Computed values

GGA-PBEsol predicts that SrIn2SnO6 (R-3) has a calculated bandgap energy of 2.33 eV.